Simulation summary

Q: What does DFT (r2SCAN) give for O₄RhZn₂ (No. 74)?
A: The shear modulus G is 57 GPa and the E-modulus is 154 GPa.

Task: estimate the DFT (r2SCAN) result for Al₃CuRu₂ (No. 65).
Answer: shear modulus G 109 GPa and E-modulus 274 GPa

Task: estimate the DFT (r2SCAN) result for Hf₃Ir₂Zn₃ (No. 189).
Answer: shear modulus G 44.7 GPa, E-modulus 121 GPa, Poisson's ratio σ 0.36, crystallographic density D_x 13 g/cc, bulk modulus 139 GPa and universal anisotropy factor A_U 1.7

Q: What does DFT (r2SCAN) give for MgAg4Al (Amm2)?
A: The shear modulus G is 25.7 GPa, the E-modulus is 70.6 GPa, the Poisson's ratio σ is 0.37, the crystallographic density D_x is 7.85 g/cc, the bulk modulus is 93.7 GPa and the universal anisotropy factor A_U is 6.0.

Task: estimate the DFT (r2SCAN) result for Mg3VO4 (Cmmm).
Answer: shear modulus G 128 GPa and E-modulus 307 GPa

Q: What does DFT (r2SCAN) give for Hf₂N₂S (No. 71)?
A: The shear modulus G is 71.7 GPa, the E-modulus is 184 GPa, the Poisson's ratio σ is 0.29, the crystallographic density D_x is 8.36 g/cc, the bulk modulus is 141 GPa and the universal anisotropy factor A_U is 1.6.

Q: What does r2SCAN+U give for O₄WZn₂ (No. 15)?
A: The shear modulus G is 45.2 GPa, the E-modulus is 117 GPa, the Poisson's ratio σ is 0.29, the crystallographic density D_x is 6.71 g/cc, the bulk modulus is 82.3 GPa and the universal anisotropy factor A_U is 0.78.

Task: estimate the r2SCAN+rVV10 result for ZnSb2 (P43212).
Answer: shear modulus G 24.4 GPa, E-modulus 62.5 GPa, Poisson's ratio σ 0.28, crystallographic density D_x 5.58 g/cc, bulk modulus 46.9 GPa and universal anisotropy factor A_U 0.31